Computed values

According to r2SCAN meta-GGA, BiPd15Fe4 [P4/mmm, No. 123] has a Drude plasma frequency of 3.19 eV, a root-mean-square Fermi velocity of 3.75 ×10⁵ m/s, a product of resistivity and mean free path of 24.6 ×10⁻¹⁶ Ω m², a smallest principal plasma frequency of 2.77 eV, a largest intraband plasma frequency of 3.39 eV and a resistivity–mean free path product along the best axis of 21.4 ×10⁻¹⁶ Ω m².

According to r2SCAN+rVV10, GaCaSr2O [P4/mmm, No. 123] (remark: metallic, and in good metals electrons carry most of the heat) has a B/G of 1.42, a longitudinal sound velocity of 4.81 km/s, a speed of sound (transverse waves) of 2.90 km/s, an average elastic wave velocity v_m of 3.21 km/s, a Debye temperature T_D of 327 K and a theoretical minimum κ_L of 0.69 W/(m K).